Task: estimate the r²SCAN+rVV10 result for AlHSe in Pnnm.
Answer: distance to the convex hull 32 meV/atom, cohesive energy Ec 3.48 eV per atom and mass density 3.15 g/cm^3